Calculated properties

## monoclinic silicon diphosphate
r2SCAN results
Si-site Vzz: -0.80 ×10²¹ V/m²
EFG asymmetry (Si): 0.14

## aluminium thiophosphate (space group I222)
r2SCAN+rVV10 results
S-site Vzz: 18.1 ×10²¹ V/m²
EFG asymmetry (S): 0.52
abs(CQ) for S: 30.3 MHz
highest zero-field quadrupole resonance frequency of the S nuclei: 15.8 MHz

## YRhSi (space group Pnma)
r2SCAN results
Y-site Vzz: 3.02 ×10²¹ V/m²
EFG asymmetry (Y): 0.64
Rh-site Vzz: 4.85 ×10²¹ V/m²
EFG asymmetry (Rh): 0.36
Si-site Vzz: 1.67 ×10²¹ V/m²
EFG asymmetry (Si): 0.15

## Ta2RhAl3 (space group P63/mmc)
r2SCAN results
Al-site Vzz: -1.14 ×10²¹ V/m²
EFG asymmetry (Al): 0.21
abs(CQ) for Al: 4.04 MHz
highest zero-field quadrupole resonance frequency of the Al nuclei: 1.20 MHz

## ScZr3Mn8 (space group Cm)
r2SCAN results
Sc-site Vzz: -1.34 ×10²¹ V/m²
EFG asymmetry (Sc): 0.05
abs(CQ) for Sc: 7.11 MHz
highest zero-field quadrupole resonance frequency of the Sc nuclei: 1.52 MHz

## MgIn6Sn2 (space group P-3m1)
r2SCAN results
Mg-site Vzz: -0.21 ×10²¹ V/m²
EFG asymmetry (Mg): 0.00
abs(CQ) for Mg: 0.991 MHz
highest zero-field quadrupole resonance frequency of the Mg nuclei: 0.297 MHz
Sn-site Vzz: -8.72 ×10²¹ V/m²
EFG asymmetry (Sn): 0.00

## Ba2CuGa4Ge3 (space group P-4m2)
r2SCAN results
Ba-site Vzz: -3.40 ×10²¹ V/m²
EFG asymmetry (Ba): 0.28
abs(CQ) for Ba: 19.4 MHz
highest zero-field quadrupole resonance frequency of the Ba nuclei: 9.82 MHz
Cu-site Vzz: -2.99 ×10²¹ V/m²
EFG asymmetry (Cu): 0.00

## ZrPd2P2 (space group P-3m1)
r2SCAN results
Zr-site Vzz: 1.03 ×10²¹ V/m²
EFG asymmetry (Zr): 0.00
abs(CQ) for Zr: 4.40 MHz
highest zero-field quadrupole resonance frequency of the Zr nuclei: 1.32 MHz
P-site Vzz: 0.13 ×10²¹ V/m²
EFG asymmetry (P): 0.00

## MgPd4Ga2Al (space group R-3m)
r2SCAN results
Mg-site Vzz: -0.05 ×10²¹ V/m²
EFG asymmetry (Mg): 0.00
abs(CQ) for Mg: 0.235 MHz
highest zero-field quadrupole resonance frequency of the Mg nuclei: 0.071 MHz
Ga-site Vzz: 1.22 ×10²¹ V/m²
EFG asymmetry (Ga): 0.00

## lanthanum copper oxytelluride (space group P4/nmm)
r2SCAN results
Te-site Vzz: 3.24 ×10²¹ V/m²
EFG asymmetry (Te): 0.00

## Cu2O2F (space group I4/mmm)
r2SCAN results
Cu-site Vzz: -6.63 ×10²¹ V/m²
EFG asymmetry (Cu): 0.05
abs(CQ) for Cu: 35.2 MHz
highest zero-field quadrupole resonance frequency of the Cu nuclei: 17.6 MHz
O-site Vzz: -5.91 ×10²¹ V/m²
EFG asymmetry (O): 0.12

## WCo2Ni6 (space group C2/m)
r2SCAN results
W-site Vzz: -1.68 ×10²¹ V/m²
EFG asymmetry (W): 0.40
Co-site Vzz: -1.13 ×10²¹ V/m²
EFG asymmetry (Co): 0.59
abs(CQ) for Co: 11.5 MHz
highest zero-field quadrupole resonance frequency of the Co nuclei: 2.37 MHz

## V6Zn (space group R-3)
r2SCAN results
V-site Vzz: 3.07 ×10²¹ V/m²
EFG asymmetry (V): 0.50
abs(CQ) for V: 3.86 MHz
highest zero-field quadrupole resonance frequency of the V nuclei: 0.806 MHz
Zn-site Vzz: 3.19 ×10²¹ V/m²
EFG asymmetry (Zn): 0.00

## Sm2Be2GeO7 (space group P-421m)
r2SCAN results
Be-site Vzz: -0.46 ×10²¹ V/m²
EFG asymmetry (Be): 0.64
abs(CQ) for Be: 0.590 MHz
highest zero-field quadrupole resonance frequency of the Be nuclei: 0.315 MHz
Ge-site Vzz: 0.83 ×10²¹ V/m²
EFG asymmetry (Ge): 0.00

## Rb3Ag2ZnF9 (space group P-3m1)
r2SCAN results
Ag-site Vzz: 3.65 ×10²¹ V/m²
EFG asymmetry (Ag): 0.02
Zn-site Vzz: 1.30 ×10²¹ V/m²
EFG asymmetry (Zn): 0.13
abs(CQ) for Zn: 3.84 MHz
highest zero-field quadrupole resonance frequency of the Zn nuclei: 1.15 MHz

## In2SnS4 (space group Pnma)
r2SCAN results
Sn-site Vzz: -11.7 ×10²¹ V/m²
EFG asymmetry (Sn): 0.83

## CuNbS2 (space group P63/mmc)
r2SCAN results
Cu-site Vzz: -9.37 ×10²¹ V/m²
EFG asymmetry (Cu): 0.00
abs(CQ) for Cu: 49.8 MHz
highest zero-field quadrupole resonance frequency of the Cu nuclei: 24.9 MHz
Nb-site Vzz: -4.90 ×10²¹ V/m²
EFG asymmetry (Nb): 0.00

## NiCuAu4 (space group C2/m)
r2SCAN results
Ni-site Vzz: -4.95 ×10²¹ V/m²
EFG asymmetry (Ni): 0.10
abs(CQ) for Ni: 19.4 MHz
highest zero-field quadrupole resonance frequency of the Ni nuclei: 9.71 MHz
Cu-site Vzz: -2.00 ×10²¹ V/m²
EFG asymmetry (Cu): 0.43

## YIn2CrS6 (space group R3)
r2SCAN results
Y-site Vzz: 0.63 ×10²¹ V/m²
EFG asymmetry (Y): 0.03
Cr-site Vzz: 0.032 ×10²¹ V/m²
EFG asymmetry (Cr): 0.66
abs(CQ) for Cr: 0.118 MHz
highest zero-field quadrupole resonance frequency of the Cr nuclei: 0.063 MHz

## BaPbSiS4 (space group P21/m)
r2SCAN+rVV10 results
Si-site Vzz: 0.80 ×10²¹ V/m²
EFG asymmetry (Si): 0.43

## WMo (space group Cmmm)
r2SCAN results
W-site Vzz: 4.15 ×10²¹ V/m²
EFG asymmetry (W): 0.64
Mo-site Vzz: -1.72 ×10²¹ V/m²
EFG asymmetry (Mo): 0.62
abs(CQ) for Mo: 0.916 MHz
highest zero-field quadrupole resonance frequency of the Mo nuclei: 0.258 MHz

## Y3RhPt2ZnSn2 (space group Amm2)
r2SCAN results
Rh-site Vzz: 6.29 ×10²¹ V/m²
EFG asymmetry (Rh): 0.55
Zn-site Vzz: 0.50 ×10²¹ V/m²
abs(CQ) for Zn: 1.46 MHz
highest zero-field quadrupole resonance frequency of the Zn nuclei: 0.438 MHz

## Sr2CdBiAs (space group Cmc21)
r2SCAN+rVV10 results
As-site Vzz: 12.2 ×10²¹ V/m²
EFG asymmetry (As): 0.55
abs(CQ) for As: 91.6 MHz
highest zero-field quadrupole resonance frequency of the As nuclei: 48.1 MHz

## Ca3CoN3 (space group P63/m)
r2SCAN results
Ca-site Vzz: 4.46 ×10²¹ V/m²
EFG asymmetry (Ca): 0.06
abs(CQ) for Ca: 4.40 MHz
highest zero-field quadrupole resonance frequency of the Ca nuclei: 0.943 MHz
Co-site Vzz: 10.9 ×10²¹ V/m²
EFG asymmetry (Co): 0.00

## θ-CuGa2
r2SCAN results
Cu-site Vzz: 0.03 ×10²¹ V/m²
Ga-site Vzz: -5.04 ×10²¹ V/m²
EFG asymmetry (Ga): 0.00
abs(CQ) for Ga: 20.8 MHz
highest zero-field quadrupole resonance frequency of the Ga nuclei: 10.4 MHz

## Ca2CoRh4B4 (space group Fmmm)
r2SCAN results
Ca-site Vzz: -3.52 ×10²¹ V/m²
EFG asymmetry (Ca): 0.90
abs(CQ) for Ca: 3.47 MHz
highest zero-field quadrupole resonance frequency of the Ca nuclei: 0.679 MHz
Co-site Vzz: -2.93 ×10²¹ V/m²
EFG asymmetry (Co): 0.07

## C16H14FeN5O3S (space group P-1)
r2SCAN+rVV10 results
Fe-site Vzz: -4.77 ×10²¹ V/m²
EFG asymmetry (Fe): 0.71
S-site Vzz: 17.8 ×10²¹ V/m²
EFG asymmetry (S): 0.85
abs(CQ) for S: 29.9 MHz
highest zero-field quadrupole resonance frequency of the S nuclei: 16.6 MHz

## Eu3MgTa2O9 (space group P-3m1)
r2SCAN results
Mg-site Vzz: -0.129 ×10²¹ V/m²
EFG asymmetry (Mg): 0.00
abs(CQ) for Mg: 0.619 MHz
highest zero-field quadrupole resonance frequency of the Mg nuclei: 0.186 MHz
Ta-site Vzz: 2.26 ×10²¹ V/m²
EFG asymmetry (Ta): 0.00

## Ba6P2SBr2 (space group C2/m)
r2SCAN+rVV10 results
P-site Vzz: 1.00 ×10²¹ V/m²
EFG asymmetry (P): 0.26
S-site Vzz: 1.04 ×10²¹ V/m²
EFG asymmetry (S): 0.52
abs(CQ) for S: 1.75 MHz
highest zero-field quadrupole resonance frequency of the S nuclei: 0.913 MHz

## RbTlAgI3 (space group P21/m)
r2SCAN+rVV10 results
Ag-site Vzz: -1.10 ×10²¹ V/m²
EFG asymmetry (Ag): 0.83

## Y3PN5 (space group I4/mcm)
r2SCAN results
P-site Vzz: -1.40 ×10²¹ V/m²
EFG asymmetry (P): 0.00

## orthorhombic ytterbium orthoaluminate
r2SCAN results
Al-site Vzz: 0.53 ×10²¹ V/m²
EFG asymmetry (Al): 0.39
abs(CQ) for Al: 1.87 MHz
highest zero-field quadrupole resonance frequency of the Al nuclei: 0.547 MHz